DFT results

We ran r²SCAN+U+rVV10 on monoclinic chromium(III) chloride and found that its single-crystal elastic constant C46 is -0.9 GPa.
When Nd2O2(O2) (space group C2/m) is calculated with DFT-r2SCAN, the single-crystal elastic constant C44 is 64.2 GPa, the single-crystal elastic constant C55 is 79.2 GPa, the single-crystal elastic constant C66 is 68.1 GPa, the single-crystal elastic constant C15 is -12.2 GPa, the single-crystal elastic constant C25 is 7.2 GPa and the single-crystal elastic constant C35 is 22.1 GPa.
We ran DFT-r2SCAN on monoclinic SrHfF6 (space group P21/c) and found that its single-crystal elastic constant C46 is -2.8 GPa.
We ran DFT-r2SCAN on orthorhombic La2CuGa (space group Pmmn) and found that its single-crystal elastic constant C44 is 4.0 GPa, its single-crystal elastic constant C55 is 28.4 GPa and its single-crystal elastic constant C66 is 41.4 GPa.
We ran r²SCAN+rVV10 on triclinic C14H30N8O4Pt (space group P-1) and found that its single-crystal elastic constant C45 is -0.3 GPa, its single-crystal elastic constant C46 is -5.1 GPa and its single-crystal elastic constant C56 is -0.3 GPa.
We ran r²SCAN+U on Ca2Mn(AsO4)2·2H2O (space group P21/c) and found that its single-crystal elastic constant C44 is 28.4 GPa, its single-crystal elastic constant C55 is 51.5 GPa, its single-crystal elastic constant C66 is 37.3 GPa, its single-crystal elastic constant C15 is 5.8 GPa, its single-crystal elastic constant C25 is 7.4 GPa and its single-crystal elastic constant C35 is -4.5 GPa.
We ran r²SCAN+rVV10 on triclinic C20H22N4O6S2 (space group P-1) and found that its single-crystal elastic constant C24 is 1.4 GPa, its single-crystal elastic constant C25 is 0.3 GPa, its single-crystal elastic constant C26 is 1.3 GPa, its single-crystal elastic constant C34 is -0.9 GPa, its single-crystal elastic constant C35 is 1.7 GPa and its single-crystal elastic constant C36 is 8.0 GPa.
We ran DFT-r2SCAN on La2NCl3 (space group Ibam) and found that its single-crystal elastic constant C11 is 67.5 GPa, its single-crystal elastic constant C12 is 32.9 GPa, its single-crystal elastic constant C13 is 19.9 GPa, its single-crystal elastic constant C22 is 83.0 GPa, its single-crystal elastic constant C23 is 31.9 GPa and its single-crystal elastic constant C33 is 104 GPa.